Simulation summary

* IrPd (No. 187): TM unit cell volume (Z = 1) 28.72 Å³
* SnO (tin monoxide) (No. 218): r2SCAN+rVV10 unit-cell volume 1208 Å³, number of formula units Z 32, volume per atom 18.87 Å³
* Rh2PS3 (No. 4): DFT-PBE volume of the unit cell (Z = 2) 186.6 Å³
* calcite-type InBO3 (R-3c): DFT-r2SCAN conventional cell volume (hexagonal axes) 314.7 Å³, number of formula units Z 6, volume per atom 10.49 Å³
* HfZr4Ta3S16 (P3m1): PBE+D3(BJ) unit-cell volume (24 atoms) 490.3 Å³
* V2MoRu (No. 225): WC unit cell volume (Z = 4) 217.9 Å³, volume per atom 13.62 Å³
* InSbSe4 (No. 12): DFT-PBEsol volume of the unit cell 291.5 Å³, number of formula units Z 2
* Na5AgAs2 (No. 194): r2SCAN+rVV10 volume of the conventional unit cell 395.5 Å³, number of atoms in the cell 16, volume per atom 24.72 Å³
* Ta6AlSnC4 (No. 187): DFT-PBEsol volume of the unit cell (12 atoms) 161.4 Å³
* monoclinic AlNbO4 (C2/m): SevenNet-l3i5 (machine-learned potential) volume of the unit cell 293.6 Å³, number of formula units Z 4
* K2Fe2O(BO3)2 (No. 150): r2SCAN+U volume of the unit cell 571.7 Å³, number of atoms in the cell 39
* TbInZrS5 (P-1): r2SCAN+rVV10 volume of the conventional unit cell (16 atoms) 390.2 Å³
* PaNiP (No. 187): DFT-r2SCAN cell volume V 50.16 Å³, number of atoms in the cell 3
* Ba2Sr3CaO6 (No. 12): rigid-ion Morse (force field) cell volume 423.2 Å³, number of formula units Z 2
* BeHg2ZnTe4 (Pmm2): DFT-PBEsol cell volume V (8 atoms) 235.8 Å³, volume per atom 29.47 Å³
* InI (Cmcm): DFT-PBE conventional cell volume 313.3 Å³, number of formula units Z 4
* CdPbTe2 (P3m1): DFT-PBE volume of the unit cell (4 atoms) 166.6 Å³, volume per atom 41.64 Å³
* Rb2AgPdI5 (No. 123): r2SCAN+rVV10 unit cell volume (Z = 1) 357.2 Å³
* HgSbAsS4 (No. 1): r2SCAN+rVV10 cell volume V (7 atoms) 171.0 Å³
* RbCu3As3 (No. 223): r2SCAN+rVV10 volume of the unit cell (Z = 2) 296.0 Å³
* Pb3MgS4 (No. 221): r2SCAN+rVV10 cell volume 196.2 Å³, number of formula units Z 1, volume per atom 24.52 Å³
* MnZr4S8 (No. 166): DFT-r2SCAN conventional cell volume (hexagonal axes) 836.5 Å³, number of formula units Z 3
* Sr6BiAs2I3 (C2/m): r2SCAN+rVV10 volume of the unit cell 889.2 Å³, number of atoms in the cell 24, volume per atom 37.05 Å³
* SrCa3Zn2As4 (No. 38): PBE+D3(BJ) unit-cell volume 564.9 Å³, number of atoms in the cell 20